First-principles data

| formula | symmetry | case | theory | result |
|---|---|---|---|---|
| CuNiLa2 | P2_1/m | - | r2SCAN | elastic constant (C11) 51.8 GPa; elastic constant (C12) 43.5 GPa; elastic constant (C13) 36.8 GPa; elastic constant (C22) 70.9 GPa; elastic constant (C23) 34.4 GPa; elastic constant (C33) 64.7 GPa |
| PuSBr | Pmmn | - | HSE06 | calculated band gap 2.66 eV |
| GaMgSm | P-62m | - | HSE06 | undoped conductivity over relaxation time (300 K) 40 ×10¹⁸ per Ω m s; undoped conductivity over relaxation time (600 K) 41 ×10¹⁸ per Ω m s; undoped conductivity over relaxation time (900 K) 44 ×10¹⁸ per Ω m s |
| ZnMg3Se4 | R-3m | - | PET-OMAD-S (machine-learned potential) | volume 19.8 Å³ per atom |
| Al2MgSe4 | R-3m | at T = 300 K | r2SCAN+rVV10 | lattice thermal conductivity within one 100 nm grain (a) 9.8 W/(m K); lattice thermal conductivity within one 100 nm grain (b) 9.8 W/(m K); lattice thermal conductivity within one 100 nm grain (c) 0.78 W/(m K) |
| SnZn2Au4Mg | R-3m | - | r2SCAN | mean Bader basin volume (Mg) 5.5 Å³; mean Bader basin volume (Au) 23.3 Å³; mean Bader basin volume (Zn) 12.9 Å³; mean Bader basin volume (Sn) 20.1 Å³ |
| Ga2PdMgLa | Imm2 | - | r2SCAN | bulk modulus 78 GPa |
| RbCu2SnF8 | P-1 | - | r2SCAN+U | nearest neighbours (Cu–F) 1.95 Å; nearest neighbours (Sn–F) 1.97 Å; nearest neighbours (Rb–F) 2.82 Å |